DFT results

Compound & Space group & Method & Result \\
\hline
AgMg$_{7}$ & P4/mmm & r²SCAN & cell volume 172.0 Å³; number of atoms in the cell 8 \\
Au$_{2}$CuY & Pmmn & r²SCAN+rVV10 & volume of the unit cell (Z = 2) 147.2 Å³ \\
TiHf$_{3}$N & Pm$\bar{3}$m & SevenNet-0 (machine-learned potential) & unit cell volume (Z = 1) 90.35 Å³ \\
antimony pentoxide (Sb$_{2}$O$_{5}$) & C2/c & r²SCAN & cell volume V 403.5 Å³; number of formula units Z 4 \\
BiSbSe2Te & R3m & PET-MAD-S 1.6+D3(BJ) (machine-learned potential) & volume of the conventional unit cell (hexagonal axes, Z = 3) 445.9 Å³; volume per atom 29.73 Å³ \\
Be$_{3}$Pd$_{2}$Y & Cmmm & r²SCAN & unit cell volume 163.7 Å³; number of formula units Z 2 \\
CoNb8N9 & P-6m2 & GGA-PBEsol & conventional cell volume (18 atoms) 198.2 Å³ \\
ordered GaAs$_{0.8}$Sb$_{0.2}$ & R3m & SevenNet-0 (machine-learned potential) & unit cell volume (hexagonal axes, 30 atoms) 747.0 Å³ \\
φ-AgIn2 & I4/mcm & r²SCAN & cell volume 269.3 Å³; number of atoms in the cell 12 \\
rock-salt silver chloride & Fm$\bar{3}$m & PET-OMAD-S (machine-learned potential) & volume of the unit cell (Z = 4) 161.5 Å³; volume per atom 20.19 Å³ \\
α-tin & Fd$\bar{3}$m & MACE-MPA-0 (machine-learned potential) & unit cell volume (8 atoms) 286.4 Å³ \\
SiSe2 & P-3m1 & PBEsol+D3 & volume of the conventional unit cell (Z = 1) 61.83 Å³; volume per atom 20.61 Å³ \\
FeTi$_{2}$Ta & Ama2 & r²SCAN+rVV10 & unit-cell volume 241.3 Å³; number of atoms in the cell 16 \\
thallium tetrafluoroborate (TlBF$_{4}$) & F$\bar{4}$3m & HSE & unit cell volume (24 atoms) 864.2 Å³ \\
Pt$_{2}$Mn$_{9}$B$_{8}$ & Pbam & r²SCAN & volume of the conventional unit cell (38 atoms) 375.4 Å³; volume per atom 9.880 Å³ \\
AlIn$_{4}$P$_{3}$Sb$_{2}$ & Imm2 & PET-MAD-S 1.6 (machine-learned potential) & unit cell volume 560.2 Å³; number of formula units Z 2 \\
RuMoNb$_{6}$ & I4/mmm & r²SCAN & unit cell volume 272.4 Å³; number of formula units Z 2; volume per atom 17.02 Å³ \\
InCa$_{3}$Sb$_{3}$ & Cm & BEEF-vdW & conventional cell volume (Z = 4) 907.5 Å³ \\
AgPd & Fd$\bar{3}$m & GGA-PBEsol & volume of the unit cell (32 atoms) 495.2 Å³; volume per atom 15.47 Å³ \\
AsSe$_{2}$ & C2/m & r²SCAN+D3(BJ) & cell volume 306.1 Å³; number of formula units Z 4 \\
MoNSeO$_{7}$ & P2$_{1}$/c & r²SCAN+rVV10 & cell volume (Z = 4) 566.0 Å³ \\
Ca$_{3}$SbBrCl$_{2}$ & P4/mmm & r²SCAN & unit-cell volume (7 atoms) 217.0 Å³ \\
Al$_{6}$PtNi$_{3}$La & Amm2 & HSE & volume of the unit cell (Z = 2) 341.0 Å³; volume per atom 15.50 Å³ \\
CSi3 & C2/m & PET-OMAD-S (machine-learned potential) & cell volume V 244.7 Å³; number of atoms in the cell 16; volume per atom 15.29 Å³ \\
NbZrSr$_{2}$O$_{6}$ & P4/mmm & SevenNet-l3i5 (machine-learned potential) & conventional cell volume 142.2 Å³; number of atoms in the cell 10 \\
CdLa$_{2}$Se$_{4}$ & I$\bar{4}$2d & r²SCAN & conventional cell volume 749.6 Å³; number of atoms in the cell 28 \\
B$_{3}$PSb$_{2}$ & P3m1 & LDA & cell volume V 92.32 Å³; number of atoms in the cell 6 \\
Ni$_{2}$CoLi$_{5}$Si$_{4}$ & P$\bar{3}$m1 & r²SCAN & unit cell volume 137.3 Å³; number of atoms in the cell 12 \\
RuLaC$_{2}$ & Cmcm & MACE-MPA-0 (machine-learned potential) & cell volume (16 atoms) 232.4 Å³ \\
AlGaBN$_{3}$ & Pmm2 & r²SCAN & cell volume 706.2 Å³; number of formula units Z 10 \\
Au$_{3}$InSbBi & P2$_{1}$/m & GGA-PBEsol & unit cell volume (Z = 2) 270.2 Å³ \\
Sc4ZrHg & P4/mmm & r²SCAN & unit cell volume (6 atoms) 140.7 Å³ \\